Simulation summary

crystal & symmetry & theory & result \\
\hline
Ba2Sb2Se5 & P-3m1 & r²SCAN+rVV10 & total spin moment 0.00 μB/formula unit \\
KCoF$_4$ & Pnma, #62 & r²SCAN+U & magnetic moment 0.00 μB per formula unit \\
Sc$_2$O$_2$Se & P-3m1, #164 & r2SCAN & total spin moment per formula unit 0.00 μB \\
In$_2$O (indium suboxide) & Pa-3, #205 & r2SCAN & net magnetic moment 0.00 μB per formula unit \\